Computed values

AuPd3 (space group Pmm2) | DFT (LDA) | unit-cell volume: 59.40 Å³ | number of atoms in the cell: 4
Lu24Cu7TiO48 (space group P1) | r2SCAN+U | conventional cell volume: 977.6 Å³ | number of atoms in the cell: 80
ordered Ti0.5Hf0.5C (space group R-3m) | DFT-PBEsol | conventional cell volume (hexagonal axes): 132.9 Å³ | number of atoms in the cell: 12 | volume per atom: 11.08 Å³
AlGaZnO4 (space group Imma) | MACE-MPA-0 (machine-learned potential) | volume of the conventional unit cell (28 atoms): 288.3 Å³ | volume per atom: 10.29 Å³
CdMgZnSSe2 (space group Cc) | MACE-MPA-0 (machine-learned potential) | cell volume V: 614.7 Å³ | number of atoms in the cell: 24 | volume per atom: 25.61 Å³
MnZnSn (space group P4/nmm) | DFT-PBEsol (remark: not the ground state) | volume of the unit cell: 98.24 Å³ | number of atoms in the cell: 6
sodium gallate (space group I-42d) | r2SCAN+rVV10 | unit cell volume (16 atoms): 201.9 Å³
RuPt2Zn (space group P4/mmm) | rMS-RPBEl | conventional cell volume (4 atoms): 57.01 Å³
TeO3 (space group P21/m) | hybrid DFT (HSE06) | unit cell volume: 693.8 Å³ | number of formula units Z: 14
Ga2BiBr (space group P-6m2) | rev-vdW-DF2 | volume of the conventional unit cell: 249.7 Å³ | number of atoms in the cell: 8 | volume per atom: 31.22 Å³
Ti3Co3Ge2Si (space group P-6) | MACE-MPA-0 (machine-learned potential) | cell volume (9 atoms): 121.9 Å³ | volume per atom: 13.54 Å³
RbHgI3 (space group Pnma) | r2SCAN+rVV10 | unit cell volume: 801.6 Å³ | number of formula units Z: 4 | volume per atom: 40.08 Å³
La2FeNiGe4 (space group Amm2) | DFT (r2SCAN) | cell volume (16 atoms): 317.3 Å³
Na3ScCr2O6 (space group C2/m) | r2SCAN+U | unit cell volume: 255.4 Å³ | number of formula units Z: 2
NaAgI6 (space group P-1) | PET-OMAD-S (machine-learned potential) | unit cell volume: 327.4 Å³ | number of atoms in the cell: 8
MgSc2Ge2 (space group P4/mbm) | DFT (r2SCAN) | cell volume: 193.1 Å³ | number of formula units Z: 2